We ran r2SCAN0 on double perovskite TaLuBa2O6 and found that its magnetic moment is 0.00 μB per formula unit.